DFT results

[r2SCAN+rVV10] Zr₃O₇ (P2₁/c, monoclinic): unit cell volume = 956.8 Å³, number of formula units Z = 8
[r2SCAN] ZrSi₂O₆ (C222, orthorhombic): unit cell volume (Z = 2) = 306.7 Å³, volume per atom = 17.04 Å³
[PET-OMat-S (machine-learned potential)] Ta₂V₂CrRh (Pm, monoclinic): unit cell volume (6 atoms) = 89.06 Å³, volume per atom = 14.84 Å³
[LAK] CaMgZnAl (F4̄3m, cubic): unit cell volume (Z = 4) = 342.2 Å³